| Compound | Space group | Case | Theory | Result |
|---|---|---|---|---|
| fluorite-type strontium chloride | Fm-3m | under uniaxial strain of -4.5% in the [111] direction | DFT (PBE) | energy relative to the unstrained cell 4.599 meV/atom; uniaxial stress, positive in tension -1.171 GPa |
| Al3PSb2 | I-4m2 | strained +2.25% in shear between [001] and [100] | PET-MAD-S 1.6+D3(BJ) (machine-learned potential) | energy relative to the unstrained cell 1.851 meV/atom; shear stress 1.017 GPa |